DFT results

Formula	Method	Remark	Static dielectric constant
amorphous Hf53Ti47 oxide	DFT (r2SCAN)	a learned potential made the glass	23.222
melt-quenched amorphous Si24.3Ca8.1Y4.4O63.2	DFT (r2SCAN)	a learned potential made the glass	6.916
melt-quenched amorphous arsenic-tellurium-selenium (18 at.% As, 38 at.% Te and 44 at.% Se)	DFT (r2SCAN)	a learned potential made the glass	19.996
melt-quenched amorphous Si36.4Ca3.6O27N33	DFT (r2SCAN)	a learned potential made the glass	7.594
melt-quenched amorphous Al22.6Si12Y3O62.4	DFT (r2SCAN)	a learned potential made the glass	7.532
melt-quenched amorphous Si0.409C0.591:H (34 at.% H, ρ = 1.795 g/cm³)	DFT (r2SCAN)	a learned potential made the glass	6.058
melt-quenched amorphous Ti16.7Sr8.9Mg7.8Hf5.4O61.1	DFT (r2SCAN)	a learned potential made the glass	16.513
amorphous Hf44Al30Ta26 oxide	DFT (r2SCAN)	a learned potential made the glass	15.984